First-principles data

We ran PBEsol on NbW3Mo2C3 in P3m1 and found that its density of states N(E) averaged over approximately EF ± 0.4 eV is 0.434 states/eV per atom. We ran r²SCAN on Cu2ZnPbS4 in Ama2 (using the Cu2ZnGeS4 cell parameters) and found that its density of states N(E) averaged over approximately EF ± 0.4 eV is 0.237 states/eV per atom. We ran TM on RuRh2In3 in I4/mmm and found that its density of states N(E) averaged over approximately EF ± 0.4 eV is 0.327 states/eV per atom. We ran mBEEF on neutral V_Ti (next to 8 Ti) in Ti3Ag2 in I4/mmm (25-atom simulation cell) and found that its density of states N(E) averaged over approximately EF ± 0.4 eV is 0.923 states/eV per atom. We ran MS-PBEl on dizirconium carbide in P-3m1 and found that its density of states N(E) averaged over approximately EF ± 0.4 eV is 0.765 states/eV per atom. When a neutral V vacancy in Zr2V3W in R-3m (24-atom cell) is calculated with r²SCAN-L, the density of states N(E) averaged over approximately EF ± 0.4 eV is 1.400 states/eV per atom. When neutral N_C in Zr7C2N5 in C2/m (42-atom simulation cell) is calculated with PBEsol, the density of states N(E) averaged over approximately EF ± 0.4 eV is 0.289 states/eV per atom. When In2Al4N5As in Cm is calculated with LDA, the density of states N(E) averaged over approximately EF ± 0.4 eV is 0.046 states/eV per atom. We ran LDA on arsenic monoselenide in C2/m (using the AuSe cell parameters) (remark: doubtful: it relaxed to a cell whose proportions differ from the given one's by over 8%) and found that its density of states N(E) averaged over approximately EF ± 0.4 eV is 0.568 states/eV per atom. We ran r²SCAN on dizirconium silicide in Pnma (+1.2% isotropic strain within the (001) plane) and found that its density of states N(E) averaged over approximately EF ± 0.4 eV is 0.842 states/eV per atom, its energy relative to the unstrained structure is 3.137 meV atom⁻¹ and its direction-averaged in-plane stress σip (positive for tension) is 2.219 GPa. When Nb substituting for Sc (site 1 of 2) in Sc4InSnC2 in P-6m2 (1 in 16) is calculated with r²SCAN, the density of states N(E) averaged over approximately EF ± 0.4 eV is 0.403 states/eV per atom. We ran AM05 on Nb_Hf in HfAuCu4 in F-43m (1 in every 4 substituted) and found that its density of states N(E) averaged over approximately EF ± 0.4 eV is 0.442 states/eV per atom. We ran PBEsol on ZrFeOs2B2 in Cmmm (spins parallel) and found that its density of states N(E) averaged over approximately EF ± 0.4 eV is 0.704 states/eV per atom, its spin polarization P close to the Fermi level is -20.10 % and its maximum site-projected spin moment is 1.255 μ_B. We ran PBEsol on Mn_Al in purple plague (AuAl2) (1 in every 16 substituted) and found that its density of states N(E) averaged over approximately EF ± 0.4 eV is 0.340 states/eV per atom, its spin polarization P close to the Fermi level is -2.78 %, its total spin magnetic moment of the cell is 3.682 μ_B and its maximum site-projected spin moment is 3.720 μ_B. When Cd_Ga in In2GaSb3 in C2/m (1 in every 4 substituted) is calculated with r²SCAN, the density of states N(E) averaged over approximately EF ± 0.4 eV is 0.344 states/eV per atom. We ran optPBE-vdW on Ti6Mo2Al3Co in Cmmm and found that its density of states N(E) averaged over approximately EF ± 0.4 eV is 0.706 states/eV per atom, its spin polarization P close to the Fermi level is 8.58 % and its maximum site-projected spin moment is 0.526 μ_B.